First-principles data

Calculations on tetragonal BaY4Ag5 (P4/mmm) with r2SCAN yield a free-carrier plasma frequency of 4.03 eV, a root mean square (RMS) electron velocity on the Fermi surface of 4.70 ×10⁵ m/s, a ρ_0λ product of 15.1 ×10⁻¹⁶ Ω m², a minimum plasma frequency of 2.65 eV, a plasma frequency along the direction where it is highest of 4.56 eV and a ρλ product along the best axis of 12.2 ×10⁻¹⁶ Ω m².

Calculations on orthorhombic AgIn4Sn (Fddd) with r2SCAN yield a free-carrier plasma frequency of 7.09 eV, a root mean square (RMS) electron velocity on the Fermi surface of 10.7 ×10⁵ m/s, a ρ_0λ product of 11.0 ×10⁻¹⁶ Ω m², a minimum plasma frequency of 6.80 eV, a plasma frequency along the direction where it is highest of 7.29 eV and a ρλ product along the best axis of 10.5 ×10⁻¹⁶ Ω m².

Calculations on Mg6MnCrO8 (P4/mmm) with r2SCAN+U yield a free-carrier plasma frequency of 1.74 eV, a root mean square (RMS) electron velocity on the Fermi surface of 4.89 ×10⁵ m/s, a ρ_0λ product of 81.9 ×10⁻¹⁶ Ω m², a minimum plasma frequency of 0.58 eV, a plasma frequency along the direction where it is highest of 2.09 eV and a ρλ product along the best axis of 56.6 ×10⁻¹⁶ Ω m².

Calculations on tetragonal Nb4GaSi (P4/mcc) with r2SCAN yield a free-carrier plasma frequency of 3.46 eV, a root mean square (RMS) electron velocity on the Fermi surface of 3.42 ×10⁵ m/s, a ρ_0λ product of 15.0 ×10⁻¹⁶ Ω m², a minimum plasma frequency of 2.95 eV, a plasma frequency along the direction where it is highest of 4.29 eV and a ρλ product along the best axis of 9.84 ×10⁻¹⁶ Ω m².

With r2SCAN+rVV10, we obtain for orthorhombic Ac4IrBr5 (Immm) a free-carrier plasma frequency of 2.02 eV, a root mean square (RMS) electron velocity on the Fermi surface of 3.81 ×10⁵ m/s, a ρ_0λ product of 50.2 ×10⁻¹⁶ Ω m², a minimum plasma frequency of 0.65 eV, a plasma frequency along the direction where it is highest of 3.32 eV and a ρλ product along the best axis of 19.1 ×10⁻¹⁶ Ω m².

With r2SCAN, we obtain for orthorhombic AgGaAl14 (Amm2) a free-carrier plasma frequency of 7.96 eV, a root mean square (RMS) electron velocity on the Fermi surface of 10.3 ×10⁵ m/s, a ρ_0λ product of 8.46 ×10⁻¹⁶ Ω m², a minimum plasma frequency of 7.74 eV, a plasma frequency along the direction where it is highest of 8.28 eV and a ρλ product along the best axis of 8.19 ×10⁻¹⁶ Ω m².

With r2SCAN+rVV10, we obtain for rhombohedral PaHSeBr (R3m) a free-carrier plasma frequency of 0.69 eV, a root mean square (RMS) electron velocity on the Fermi surface of 0.97 ×10⁵ m/s, a ρ_0λ product of 124 ×10⁻¹⁶ Ω m², a minimum plasma frequency of 0.33 eV, a plasma frequency along the direction where it is highest of 0.81 eV and a ρλ product along the best axis of 99.2 ×10⁻¹⁶ Ω m².

Calculations on monoclinic BaCuSnAs2 (C2/m) with r2SCAN+rVV10 yield a free-carrier plasma frequency of 2.34 eV, a root mean square (RMS) electron velocity on the Fermi surface of 3.45 ×10⁵ m/s, a ρ_0λ product of 34.8 ×10⁻¹⁶ Ω m², a minimum plasma frequency of 1.79 eV, a plasma frequency along the direction where it is highest of 2.91 eV and a ρλ product along the best axis of 23.7 ×10⁻¹⁶ Ω m².